First-principles data

r2SCAN+rVV10 gives Gd2S3 (Pnma) a unit cell volume of 439.4 Å³ and a number of formula units Z of 4.
PET-OMAD-S (machine-learned potential) predicts that HfZr2C2N (P3m1) has a volume of the unit cell (Z = 1) of 73.62 Å³.
DFT-PBEsol gives ScGe$_2$Te$_2$ (R$\bar{3}$m) a conventional cell volume (hexagonal axes) of 824.1 Å³ and a number of atoms in the cell of 30.
DFT-PBEsol predicts that ErAgSn (P-62m) has a cell volume V (Z = 3) of 206.3 Å³.
PET-MAD-S 1.6 (machine-learned potential) gives Pd$_5$InAs (P4/mmm) a volume of the conventional unit cell (Z = 1) of 112.9 Å³.
DFT-PBEsol predicts that BaCdO$_2$ (P4/mmm) has a unit cell volume (4 atoms) of 68.37 Å³.
DFT (r2SCAN) gives GaAl2B2Sb5 (R3m) a cell volume V (hexagonal axes) of 741.2 Å³, a number of atoms in the cell of 30 and a volume per atom of 24.71 Å³.
r2SCAN+rVV10 gives K$_3$BiO$_3$ (I$\bar{4}$3m) a cell volume (Z = 8) of 1191 Å³.
r2SCAN+U gives KMo$_2$(PO$_4$)$_3$ (P2$_1$2$_1$2$_1$) a unit cell volume (Z = 4) of 999.4 Å³.
DFT (r2SCAN) predicts that ScHfN (P$\bar{6}$m2) has a unit cell volume of 92.57 Å³ and a number of atoms in the cell of 6.
TPSS predicts that NbNiSn (F$\bar{4}$3m) has a unit-cell volume of 212.4 Å³ and a number of formula units Z of 4.
DFT-PBEsol gives Ga$_3$Al$_2$P$_2$Sb$_3$ (R3m) a cell volume V (hexagonal axes) of 752.4 Å³ and a number of formula units Z of 3.
DFT (r2SCAN) predicts that CaPd$_3$As (Imma) has a cell volume V of 372.2 Å³, a number of formula units Z of 4 and a volume per atom of 18.61 Å³.
DFT (r2SCAN) predicts that PbCd$_3$S$_4$ (Cm) has a cell volume V of 417.0 Å³ and a number of atoms in the cell of 16.
r2SCAN+rVV10 predicts that BaRuSn (P4/nmm) has a cell volume of 170.5 Å³ and a number of atoms in the cell of 6.
DFT-PBEsol predicts that PdCuBiO (P4/nmm) has a volume of the conventional unit cell of 145.0 Å³, a number of formula units Z of 2 and a volume per atom of 18.13 Å³.
SevenNet-0 (machine-learned potential) predicts that SiSn (Pnnm) has a conventional cell volume of 221.7 Å³ and a number of atoms in the cell of 8.
hybrid DFT (HSE06) predicts that Nb$_2$Pt (I4/mcm) has a unit cell volume of 210.1 Å³ and a number of atoms in the cell of 12.
r2SCAN+rVV10 gives NaLa2Sb2Se2I (P4/nmm) a unit cell volume (16 atoms) of 457.3 Å³.
DFT (LDA) predicts that LiMg$_2$NS (P4/mmm) has a unit cell volume (Z = 1) of 65.77 Å³ and a volume per atom of 13.15 Å³.
DFT-PBEsol gives MgHgS2 (R3m) a unit-cell volume (hexagonal axes) of 287.5 Å³ and a number of formula units Z of 3.
SevenNet-l3i5 (machine-learned potential) gives ordered Ga$_{0.5}$Al$_{0.5}$N (P3m1) a cell volume V of 44.66 Å³ and a number of atoms in the cell of 4.
DFT-PBEsol predicts that CdZnAsI (R3m) has a volume of the conventional unit cell (hexagonal axes) of 363.4 Å³, a number of formula units Z of 3 and a volume per atom of 30.28 Å³.
r2SCAN+D3(BJ)-ATM predicts that Mg$_2$ZrO$_4$ (Imma) has a cell volume V of 328.7 Å³, a number of formula units Z of 4 and a volume per atom of 11.74 Å³.
DFT (r2SCAN) gives Y$_2$PtP (P6$_3$/mmc) a unit cell volume of 187.7 Å³ and a number of formula units Z of 2.
DFT-PBEsol gives CoPdSi$_2$ (P2$_1$) a unit-cell volume of 98.01 Å³, a number of atoms in the cell of 8 and a volume per atom of 12.25 Å³.
MACE-MPA-0 (a learned potential that was trained on PBE), at its own relaxed structure and not DFT's gives cadmium arsenide (Cd$_3$As$_2$) (I4$_1$/acd) a cell volume of 4338 Å³ and a number of formula units Z of 32.
DFT (r2SCAN) gives In2AlP2N (Cm) a volume of the unit cell of 240.0 Å³ and a number of atoms in the cell of 12.
r2SCAN+rVV10 gives Rb$_2$KAg$_3$Bi$_2$ (R$\bar{3}$m) a cell volume V (hexagonal axes, 24 atoms) of 797.0 Å³ and a volume per atom of 33.21 Å³.
DFT-PBEsol predicts that V (Pm-3n) has a unit cell volume (8 atoms) of 106.6 Å³.
r2SCAN+rVV10 predicts that GdBrCl (R3m) has a cell volume V (hexagonal axes) of 250.7 Å³ and a number of atoms in the cell of 9.
DFT-PBEsol gives magnesium sulfide (MgS) (P4$_2$/mnm) a cell volume V (8 atoms) of 187.9 Å³.